PBEsol+DMFT run on A15 IrV3 in Pm-3n, under uniaxial strain of +1.5% in the [001] direction finished: largest screened d-shell local moment in the paramagnetic phase = 0.136 μ_B, maximum equal-time d-shell moment = 1.859 μ_B, quasiparticle mass enhancement factor m*/m_b = 1.235
PBEsol+DMFT run on SnTiS3Se in Pm, P = 4 GPa finished: largest screened d-shell local moment in the paramagnetic phase = 0.038 μ_B, maximum equal-time d-shell moment = 1.434 μ_B, quasiparticle mass enhancement factor m*/m_b = 1.027
PBEsol+DMFT run on Co3AgCu4 in Pmm2, on the lattice of Pt3AgCu4 finished: largest screened d-shell local moment in the paramagnetic phase = 1.397 μ_B, maximum equal-time d-shell moment = 1.780 μ_B, quasiparticle mass enhancement factor m*/m_b = 4.164
PBEsol+DMFT run on NbK2Cl2Br4 in C2/m finished: largest screened d-shell local moment in the paramagnetic phase = 0.935 μ_B, maximum equal-time d-shell moment = 1.641 μ_B
PBEsol+DMFT run on Ga2Au3AgTi2 in P4mm finished: largest screened d-shell local moment in the paramagnetic phase = 0.553 μ_B, maximum equal-time d-shell moment = 1.720 μ_B, quasiparticle mass enhancement factor m*/m_b = 1.430
PBEsol+DMFT run on Cu2RhTi(100) slab in I4/mmm, film 5.3 angstroms in thickness finished: largest screened d-shell local moment in the paramagnetic phase = 0.321 μ_B, maximum equal-time d-shell moment = 1.679 μ_B, quasiparticle mass enhancement factor m*/m_b = 1.210
PBEsol+DMFT run on FeIr3 in P4/mmm, Be substituting for Fe, 1 in 8 finished: largest screened d-shell local moment in the paramagnetic phase = 1.098 μ_B, maximum equal-time d-shell moment = 2.129 μ_B
PBEsol+DMFT run on LaRh3Al2 in P6/mmm, on the lattice of LaAg3Al2 finished: largest screened d-shell local moment in the paramagnetic phase = 0.074 μ_B, maximum equal-time d-shell moment = 1.205 μ_B, quasiparticle mass enhancement factor m*/m_b = 1.132
PBEsol+DMFT run on Cd2Zn4Mn in I4/mmm (remark: not the ground state) finished: largest screened d-shell local moment in the paramagnetic phase = 1.732 μ_B, maximum equal-time d-shell moment = 2.614 μ_B, quasiparticle mass enhancement factor m*/m_b = 2.498
PBEsol+DMFT run on Fe2MnSi in P4/mmm finished: largest screened d-shell local moment in the paramagnetic phase = 3.184 μ_B, maximum equal-time d-shell moment = 3.432 μ_B
PBEsol+DMFT run on Nb3TaHf4N4 in I4mm finished: largest screened d-shell local moment in the paramagnetic phase = 0.091 μ_B, maximum equal-time d-shell moment = 1.704 μ_B, quasiparticle mass enhancement factor m*/m_b = 1.054
PBEsol+DMFT run on manganous sulfide (MnS) in P42/mnm, using the CdS cell parameters finished: largest screened d-shell local moment in the paramagnetic phase = 4.829 μ_B, maximum equal-time d-shell moment = 4.846 μ_B